DFT results

With PET-OMat-S (machine-learned potential), we obtain for C₃Nb₂Ta (space group #15) a volume of the unit cell (Z = 4) of 272.8 Å³ and a volume per atom of 11.37 Å³.

With PET-OMat-S (machine-learned potential), we obtain for SeSn₂Te (space group #166) a unit cell volume (hexagonal axes) of 362.2 Å³ and a number of formula units Z of 3.

With r²SCAN+rVV10, we obtain for Al₂SSe (space group #160) a cell volume V (hexagonal axes) of 559.5 Å³, a number of formula units Z of 6 and a volume per atom of 23.31 Å³.

Calculations on CoGeNd (space group #129) with r²SCAN+rVV10 yield a unit cell volume (6 atoms) of 118.9 Å³ and a volume per atom of 19.82 Å³.

Calculations on AlInN₄ScY (space group #10) with GGA-PBEsol yield a volume of the unit cell (Z = 1) of 92.45 Å³.

With revPBE+D3, we obtain for Bi2Mo2O9 (space group P21/c) (remark: D3 may have made this false) a volume of the conventional unit cell of 1550 Å³ and a number of atoms in the cell of 104.

With GGA-PBEsol, we obtain for Au₄Ta (space group #139) a unit cell volume of 170.0 Å³ and a number of formula units Z of 2.

Calculations on AuMo₂O₈Sb (space group #3) with DFT-LDA yield a unit cell volume of 150.0 Å³ and a number of atoms in the cell of 12.

Calculations on Cl₆InRb₂Y (space group #14) with r²SCAN+rVV10 yield a conventional cell volume of 640.2 Å³ and a number of formula units Z of 2.

Calculations on calcium stannate (space group #127) with DFT-LDA yield a unit cell volume of 121.0 Å³, a number of atoms in the cell of 10 and a volume per atom of 12.10 Å³.

Calculations on SrRhO3 (space group Pnma) with r2SCAN meta-GGA yield a cell volume (Z = 4) of 242.8 Å³.

Calculations on F₅TlZr (space group #14) with r²SCAN+rVV10 yield a volume of the conventional unit cell (28 atoms) of 408.5 Å³ and a volume per atom of 14.59 Å³.

Calculations on boron arsenide (space group #187) with rev-vdW-DF2 yield a volume of the conventional unit cell (Z = 2) of 73.23 Å³.

With optB86b-vdW, we obtain for FeO₄Sb₂ (space group #135) a unit cell volume (Z = 4) of 427.6 Å³ and a volume per atom of 15.27 Å³.

With GGA-PBEsol, we obtain for CCrReSc₂Si₂ (space group #1) a unit cell volume (Z = 1) of 101.9 Å³ and a volume per atom of 14.56 Å³.

With HSE06 hybrid DFT, we obtain for CuHgNaSSe₃Sn (space group #1) a unit cell volume of 213.4 Å³ and a number of atoms in the cell of 8.

Calculations on Al3InP4 (space group P-43m) with GFN1-xTB (tight binding) yield a volume of the unit cell of 181.1 Å³ and a number of formula units Z of 1.

With r2SCAN meta-GGA, we obtain for HfZr3N2 (space group Amm2) a cell volume V (12 atoms) of 191.3 Å³ and a volume per atom of 15.94 Å³.

With GGA-PBEsol, we obtain for CoFe₅Mn₂ (space group #38) a unit cell volume of 172.7 Å³ and a number of atoms in the cell of 16.

With SG4, we obtain for GeSi3 (space group R-3) a cell volume V (hexagonal axes) of 439.2 Å³ and a number of formula units Z of 6.

Calculations on mercury telluride (space group #216) with DFT-LDA yield a unit cell volume of 266.5 Å³ and a number of formula units Z of 4.

With HSE06 hybrid DFT, we obtain for SeTeTlY (space group #187) a conventional cell volume (Z = 2) of 255.4 Å³.

Calculations on Cr₅P₃Ti (space group #11) with r2SCAN meta-GGA yield a volume of the conventional unit cell of 230.8 Å³ and a number of atoms in the cell of 18.

With rev-vdW-DF2, we obtain for AgAu₂InSn₄ (space group #10) a volume of the unit cell of 205.5 Å³ and a number of formula units Z of 1.